Simulation summary

crystal, space group, theory, result
WFe2Ni6, "C2/m, no. 12", r2SCAN, tungsten site moment -0.42 μB; iron site moment 2.77 μB
LaRhBi2, I4/mmm, r2SCAN+rVV10, rhodium site moment 0.47 μB